- Hf2CoNiPt2Si4 in Cm: PBEsol unit cell volume 287.4 Å³, number of atoms in the cell 20
- CaRhPd in Imma: r2SCAN unit cell volume (12 atoms) 217.4 Å³
- Pd6 S1 in #163: r2SCAN volume of the conventional unit cell 214.6 Å³, number of atoms in the cell 14
- 2H-silver: HSE06 conventional cell volume (2 atoms) 35.59 Å³
- Al2 Mg1 Rh3 in #123: r2SCAN conventional cell volume (Z = 1) 81.96 Å³
- Ag3 Sb1 Sn1 in #11: HSE06 unit cell volume (Z = 2) 217.1 Å³
- rock-salt LiCl in Fm-3m: MACE-MPA-0 (machine-learned potential) unit-cell volume 139.3 Å³, number of formula units Z 4, volume per atom 17.41 Å³
- strontium hexafluorotitanate (SrTiF6) in #87: r2SCAN volume of the conventional unit cell (Z = 2) 309.0 Å³, volume per atom 19.31 Å³